Computed values

- Co1 Cu11 [C2/m]: r2SCAN unit-cell volume (Z = 2) 275.3 Å³
- Al4 As3 Ga1 P2 [Imm2]: SOGGA unit-cell volume 433.5 Å³, number of formula units Z 2, volume per atom 21.68 Å³
- Ge3 Pb1 Si2 [Cm]: r2SCAN unit-cell volume 583.6 Å³, number of atoms in the cell 24, volume per atom 24.32 Å³
- Mg1 O2 V1 [C2/m]: MS-PBEl unit-cell volume 78.50 Å³, number of formula units Z 2